Compound  Symmetry  Theory  Remark  Result
AgMg3AlS5  Cm  HSE06  -  conventional cell volume (Z = 2) 350.4 Å³
ZnTiCTe  #160  PBE  -  conventional cell volume (hexagonal axes) 238.0 Å³; number of formula units Z 3; volume per atom 19.83 Å³
LiZn2GaSe4  #121  MACE-MPA-0 (machine-learned potential)  -  conventional cell volume 380.7 Å³; number of atoms in the cell 16
Nb4AlSiC2  #187  r2SCAN  -  conventional cell volume 113.9 Å³; number of atoms in the cell 8; volume per atom 14.24 Å³
TiPdAl  #194  r2SCAN  -  conventional cell volume 91.27 Å³; number of atoms in the cell 6; volume per atom 15.21 Å³
Na2WO2F4  C2/m  vdW-DF2  -  conventional cell volume 284.2 Å³; number of atoms in the cell 18; volume per atom 15.79 Å³
ZrGeO4  #115  r2SCAN  -  conventional cell volume (Z = 1) 64.02 Å³
TiIr2RhAl4  #166  r2SCAN  not the ground state  conventional cell volume (hexagonal axes) 334.1 Å³; number of atoms in the cell 24
Y2WO6  P2/c  r2SCAN  -  conventional cell volume 447.8 Å³; number of atoms in the cell 36; volume per atom 12.44 Å³
Cs2TeS3  P21/c  r2SCAN+rVV10  -  conventional cell volume 875.3 Å³; number of formula units Z 4; volume per atom 36.47 Å³
InGa2P3  #186  PBEsol+D3  -  conventional cell volume 262.4 Å³; number of atoms in the cell 12
Mn2Ir  #12  PBEsol  -  conventional cell volume 139.9 Å³; number of atoms in the cell 12; volume per atom 11.66 Å³
MoO3  #191  r2SCAN  -  conventional cell volume (12 atoms) 178.5 Å³
BaCaN4  C2  PET-MAD-S 1.6 (machine-learned potential)  -  conventional cell volume 186.8 Å³; number of formula units Z 2
ScGaSi2O7  #5  PET-OMAD-S (machine-learned potential)  -  conventional cell volume (22 atoms) 239.3 Å³; volume per atom 10.88 Å³
IrNiSi2  #31  PET-OMat-S (machine-learned potential)  -  conventional cell volume 108.3 Å³; number of formula units Z 2